Calculated properties

We ran r2SCAN on CaPdAs (calcium palladium arsenide) (Pnma, #62) and found that its mean electron effective mass is 0.52 m_e.

We ran r2SCAN on LSO (lutetium oxyorthosilicate) and found that its mean electron effective mass is 0.48 m_e.

When Li<sub>2</sub>ThPbSe<sub>4</sub> (lithium thorium lead selenide) (P2/m, #10) is calculated with TASK, the mean electron effective mass is 1.17 m_e.